When ZrV6MnFe (space group Cm) is calculated with r²SCAN, the cell volume is 241.4 Å³ and the number of formula units Z is 2.